DFT results

When triclinic Ni$_8$GeSi$_7$ (P$\bar{1}$) is calculated with DFT-r2SCAN (remark: metallic, and in good metals electrons carry most of the heat), the K/μ is 2.03, the longitudinal wave speed c$_L$ is 6.78 km/s, the shear-wave speed c$_s$ is 3.70 km/s, the mean sound velocity v$_m$ is 4.12 km/s, the Debye temperature (Θ$_D$) is 535 K and the minimum lattice contribution to the thermal conductivity is 1.5 W/(m K). We ran DFT-r2SCAN on GeNb3S6 (P63/mcm) (remark: metallic, and in good metals electrons carry most of the heat) and found that its K/μ is 1.38, its longitudinal wave speed c$_L$ is 5.45 km/s, its shear-wave speed c$_s$ is 3.31 km/s, its mean sound velocity v$_m$ is 3.66 km/s, its Debye temperature (Θ$_D$) is 403 K and its minimum lattice contribution to the thermal conductivity is 0.92 W/(m K).